Simulation summary

r2SCAN+rVV10 predicts that CrGeTe3 in Fdd2 has a shear modulus G of 23 GPa and a modulus of elasticity of 57 GPa. r2SCAN gives La2O2(CO3) in C2/c a shear modulus G of 49.3 GPa, a modulus of elasticity of 130 GPa, a Poisson ratio of 0.32, a D_calc of 5.34 g/cc, an inverse volume compressibility of 115 GPa and a universal anisotropy factor AU of 0.34. r2SCAN predicts that FeCa3N3 in P6_3/m has a shear modulus G of 49.2 GPa, a modulus of elasticity of 124 GPa, a Poisson ratio of 0.26, a D_calc of 3.28 g/cc, an inverse volume compressibility of 84.1 GPa and a universal anisotropy factor AU of 0.10. r2SCAN gives Ti4LiN4 in I4/m a shear modulus G of 134 GPa and a modulus of elasticity of 324 GPa. r2SCAN predicts that AuAgPd2Ca4 in R-3m has a shear modulus G of 22.0 GPa, a modulus of elasticity of 58.0 GPa, a Poisson ratio of 0.32, a D_calc of 6.15 g/cc, an inverse volume compressibility of 52.6 GPa and a universal anisotropy factor AU of 0.03. r2SCAN gives Ti3CrC4 in Cmmm a shear modulus G of 186 GPa and a modulus of elasticity of 451 GPa. r2SCAN predicts that In6ScCa5 in Immm has a shear modulus G of 23.7 GPa, a modulus of elasticity of 59.8 GPa, a Poisson ratio of 0.26, a D_calc of 4.76 g/cc, an inverse volume compressibility of 42.0 GPa and a universal anisotropy factor AU of 2.5. r2SCAN+U predicts that TiNaF4 in Pbcn has a shear modulus G of 24.2 GPa, a modulus of elasticity of 63.1 GPa, a Poisson ratio of 0.30, a D_calc of 3.08 g/cc, an inverse volume compressibility of 52.8 GPa and a universal anisotropy factor AU of 1.8. r2SCAN predicts that GaCo5Y12 in Immm has a shear modulus G of 31 GPa and a modulus of elasticity of 79 GPa. r2SCAN+rVV10 gives monocarboaluminate (Ca4Al2(CO3)(OH)12·5H2O) a shear modulus G of 22.0 GPa, a modulus of elasticity of 57.1 GPa, a Poisson ratio of 0.30, a D_calc of 2.28 g/cc, an inverse volume compressibility of 45.1 GPa and a universal anisotropy factor AU of 1.1. Measurements on it find a density of 2.17 g/cm³ (monocarboaluminate). r2SCAN+rVV10 gives α-Tl2Te2O5 a shear modulus G of 14.1 GPa, a modulus of elasticity of 35.4 GPa, a Poisson ratio of 0.26, a D_calc of 7.67 g/cc, an inverse volume compressibility of 23.4 GPa and a universal anisotropy factor AU of 1.6. r2SCAN predicts that Co2Sc3Si3 in Cmcm has a shear modulus G of 86.2 GPa, a modulus of elasticity of 211 GPa, a Poisson ratio of 0.22, a D_calc of 4.49 g/cc, an inverse volume compressibility of 126 GPa and a universal anisotropy factor AU of 0.09.